## LaLuNi2Si4 (Amm2)
DFT (r2SCAN) results
volume of the conventional unit cell (Z = 2): 267.4 Å³
volume per atom: 16.71 Å³

## InTiAl2Sb4 (I-4)
vdW-DF2 results
volume of the conventional unit cell: 553.2 Å³
number of atoms in the cell: 16